formula & space group & case & method & result \\
\hline
RuNiTi2Sb2 & I-42d & - & HSE & electronic permittivity 17.9; refractive index 4.24; birefringence 0.027; reflectance below the gap 0.382; electronic polarisability 22.0 Å³ per formula unit \\
PdAuZn2 & Pmma & - & r²SCAN & states at Fermi level with spin-orbit coupling 0.26 per eV per atom \\
V3Nb6O11 & Cm & - & r2SCAN+U & largest atomic moment 2.14 μB; magnetisation 0.00 T; lead of parallel spins over the best other order -159 meV per magnetic atom \\
Mn2GaLiO6 & R3 & neutral Li monovacancy, 40-atom cell & r2SCAN+rVV10 & net spin moment of the cell 23 μB; largest spin moment on one atom 2.668 μB \\